Calculated properties

formula & symmetry & method & formation energy relative to the convex hull [meV atom⁻¹] & cohesive energy of the solid [eV/atom] & ρ$_{calc}$ [g/cm³] \\
\hline
Cl$_{12}$GaLa$_{7}$ & No. 148 & r2SCAN+rVV10 & 69 & 4.75 & 3.99 \\